Compound; Space group; Case; Theory; Result
orthorhombic GdAu intermetallic; No. 63; (110) facet, top layer Au, then Gd; r²SCAN; sphere-integrated magnetisation of the outermost gadolinium atoms 7.18 μ_B
orthorhombic uranium technetium carbide (UTcC₂); No. 62; (111) facet, top layer C (out of UC), then U, Tc, C, Tc, U (out of UC) and 4 C; r²SCAN; sphere-integrated magnetisation of the outermost uranium atoms 1.11 μ_B